Computed values

stibiopalladinite (Pd5Sb2)
functional: r2SCAN
states at the Fermi level per eV per atom of its element (Pd 4d): 0.22
states at the Fermi level per eV per atom of its element (Sb 5s): 0.060
states at the Fermi level per eV per atom of its element (Sb 5p): 0.38

HoAsSe (Pnma)
functional: r2SCAN
mean Bader basin volume (Ho): 15.4 Å³
mean Bader basin volume (As): 23.0 Å³
mean Bader basin volume (Se): 27.5 Å³

columbite-type V2MgO6, interstitial vanadium, in the growth environment that most promotes this defect
functional: r2SCAN with HSE06 band edges
remark: further charges may be stable
formation energy with Fermi level in mid gap: -0.21 eV

SrRhCuZn (R3m)
functional: r2SCAN
electrons per atom (filled shells, Rh 4d): 8.9
band centre from the Fermi level (filled shells, Rh 4d): -2.03 eV
electrons per atom (filled shells, Cu 3d): 9.8
band centre from the Fermi level (filled shells, Cu 3d): -3.04 eV
electrons per atom (filled shells, Zn 3d): 10
band centre from the Fermi level (filled shells, Zn 3d): -7.23 eV